With DFT-HSE06, we obtain for N on the Te site next to N on the Te site in ZnTe a μ_spin(q = -2) of 0 Bohr magnetons.
With DFT-PBEsol, we obtain for Mo4IrRhCo2 [P4/mmm] a V/N of 13 Å3/atom.
Calculations on Ti2O3(11-20)/KLuS2(10-11) with r2SCAN+rVV10 yield a d_min (film–substrate) of 2.08 Å and an interface dipole of 1.25 eV.
Calculations on SrYAuS3 [P21/m] with DFT-r2SCAN yield a formation energy relative to the convex hull of 86 meV per atom, a cohesion energy of 4.82 eV/atom, a crystal density of 5.51 g/cm³ and an E_form (SOC) of -1.786 eV/atom.
With DFT-r2SCAN, we obtain for NpC [R-3m] a reflectance (λ = 450 nm) of 34 %, a reflectance (λ = 550 nm) of 46 %, a reflectance (λ = 633 nm) of 46 % and a reflectance (λ = 650 nm) of 45 %.
Calculations on ScCo2GeC [Cmcm] with DFT-r2SCAN yield an imaginary part of the interband dielectric function at 3 eV of 12 and an imaginary part of the interband dielectric function at 5 eV of 8.9.
Calculations on AlAsTe [Pca2_1] (temp. 600 K) with DFT-r2SCAN yield a median mean free path Λ of thermal energy carriers of 18 nm, a median vg (heat carriers) of 2.4 km/s and a median relaxation time τ of the heat carriers of 8.1 ps.
With DFT-r2SCAN, we obtain for YAl2Ge2 [P-3m1] a density of states N(E) averaged over approximately EF ± 0.2 eV of 0.299 states/eV per atom.
Calculations on ScSe(100)/Ba2Nb5O9(001) with r2SCAN+rVV10 yield an ideal work of separation (W_sep) of 1.20 J/m^2, a d_min (film–substrate) of 2.14 Å and a contact potential difference of 0.43 eV.
Measurements on CdTe (cubic, F-43m) find a band gap of 1.45 eV. With DFT-HSE06, we obtain for cinnabar CdTe [P3121] a calculated min. direct gap of 1.015 eV.
Calculations on AcSeF [P6_3/mmc] with DFT-r2SCAN yield a bulk modulus K of 78 GPa.
With r2SCAN with HSE06 band edges, we obtain for Mg on the Sc site in KSc2F7 [Cmmm] (remark: further charges may be stable) a no. of unpaired e⁻ (charge 0) of 1 and a no. of unpaired e⁻ (charge -1) of 0.00.
With mBEEF, we obtain for a neutral As vacancy (site 1 of 7) in Al8As7Sb [Cm] (48-atom cell, from the pure elements) (remark: doubtful: it includes the strain energy of another functional's geometry) a defect formation enthalpy ΔHf of 4.5 eV.
With DFT-r2SCAN, we obtain for Lu5Re2C7 [Cmmm] a Re εr at 633 nm wavelength of 8.1 and an imaginary dielectric function ε2(633 nm) of 14.
In experiments on unstrained SnS2 (CdI2 type, P-3m1), the smallest direct gap is 2.88 eV (single crystal, forbidden direct transitions, optical absorption). Calculations on SnS2 [Pbca] (at the lattice parameters of ZrS2) with revM06 yield a calculated min. direct gap of 2.227 eV.
With r2SCAN + spin-orbit coupling, we obtain for NbS2F2 [P-1] a spin splitting of the valence band of 0.00 meV, a valence-band linear Rashba/Dresselhaus spin-splitting coefficient of 0.00 eV Å, a conduction-band spin splitting Δc of 0.00 meV and a linear spin-splitting coefficient of the conduction band of 0.00 eV Å.
With DFT-r2SCAN, we obtain for CaHf2Zn9 [R-3m] an elastic stiffness C11 of 174 GPa, an elastic stiffness C12 of 60.8 GPa, an elastic stiffness C13 of 56.8 GPa, an elastic stiffness C33 of 174 GPa, an elastic stiffness C44 of 57.4 GPa and an elastic stiffness C14 of -3.2 GPa.
With r2SCAN+rVV10, we obtain for the (0 2 1) Tl2Pb2Te3 surface [C2/c] a surface energy per unit area of 0.3 J/m^2.
With DFT-r2SCAN, we obtain for Hf6ZrIn [Amm2] a Re εr at 633 nm wavelength of -1.9 and an imaginary dielectric function ε2(633 nm) of 24.
With DFT-r2SCAN, we obtain for Y2RuRh [P4/mmm] a Fermi-level density of states of 0.47 per eV per atom.
Measurements on ZnSe0.5Te0.5 (alloy, F-43m) find a band gap of 2.3 eV. Calculations on ordered ZnSe0.5Te0.5 [P3m1] with DFT-r2SCAN yield a calculated largest eigenvalue gap in the neighborhood of the Fermi level of 0.995 eV and a calculated gap between the highest occupied and lowest unoccupied levels of 0.995 eV.
With DFT-r2SCAN, we obtain for CoNiB2 [Amm2] (P = 4 GPa) a unit-cell parameter a of 2.959 Å, a unit-cell edge length b of 2.878 Å, a c lattice constant of 7.185 Å, a crystal density of 7.556 g/cm³, a mean NN distance of 1.922 Å and a shortest Co nearest-neighbour distance of 2.063 Å.
With DFT-r2SCAN, we obtain for Na2DyWO4(PO4) [Ibca] an ω_max of 1153 cm⁻¹.
With r2SCAN+SOC, we obtain for Zn2Ga2Sn2BiSb5 [C2] an E_f of -0.1 eV/atom.